First-principles data

InAl5P2Bi4 in P1 by DFT (PBEsol) -> cell volume (12 atoms) 341.9 Å³
K4MgBr6 in R-3c by r²SCAN+rVV10 -> unit cell volume (hexagonal axes) 2090 Å³, number of atoms in the cell 66
cubic ordered Sr$_{0.25}$Ca$_{0.75}$O in P$\bar{4}$3m, cubic by MACE-MPA-0 (machine-learned potential) -> cell volume 155.8 Å³, number of atoms in the cell 8, volume per atom 19.48 Å³
CoThI5Br in P-1 by r²SCAN+U -> unit cell volume (16 atoms) 674.6 Å³
orthorhombic antimony selenobromide (SbSeBr) in Pnma, orthorhombic by r²SCAN+rVV10 -> unit cell volume 346.8 Å³, number of formula units Z 4, volume per atom 28.90 Å³
cubic Cs$_{2}$Ge$_{2}$O$_{3}$ in I2$_{1}$3, cubic by r²SCAN+rVV10 -> cell volume 620.5 Å³, number of atoms in the cell 28
orthorhombic lanthanum nickel carbide (LaNiC$_{2}$) in Amm2, orthorhombic by DFT (PBE) -> volume of the unit cell 112.0 Å³, number of formula units Z 2
tetragonal CuSnSb$_{2}$ in I$\bar{4}$2d, tetragonal by DFT (r2SCAN) -> unit cell volume 472.4 Å³, number of atoms in the cell 16
GaB2N2P in P3m1 by DFT (PBEsol) -> cell volume V 58.06 Å³, number of atoms in the cell 6, volume per atom 9.676 Å³
zinc-blende ZnO by MACE-MPA-0+D3(BJ) (machine-learned potential) -> volume of the conventional unit cell (8 atoms) 97.29 Å³
hexagonal NbRu$_{3}$Co$_{2}$ in P$\bar{6}$m2, hexagonal by DFT (r2SCAN) -> unit cell volume 80.89 Å³, number of formula units Z 1
tetragonal La$_{14}$ZnIn in P4/mmm, tetragonal by DFT (r2SCAN) -> cell volume 553.6 Å³, number of formula units Z 1, volume per atom 34.60 Å³
Ti4TaPd3 in Pmmm by DFT (r2SCAN) -> volume of the conventional unit cell 128.2 Å³, number of formula units Z 1, volume per atom 16.02 Å³
monoclinic La2WCrC3 in Cm, no. 8 by DFT (r2SCAN) -> volume of the unit cell 224.0 Å³, number of formula units Z 2
orthorhombic NdRu2Si in Cmcm, no. 63 by r²SCAN+rVV10 -> cell volume (Z = 4) 293.9 Å³, volume per atom 18.37 Å³
trigonal Cs$_{3}$Ag$_{2}$PbF$_{9}$ in P$\bar{3}$m1, trigonal by DFT (r2SCAN) -> unit cell volume (15 atoms) 281.8 Å³, volume per atom 18.79 Å³